First-principles data

## Ti-Nb-Bi compound TiNbBi (P4/nmm)
r²SCAN results
volume of the conventional unit cell (Z = 2): 118.4 Å³
volume per atom: 19.73 Å³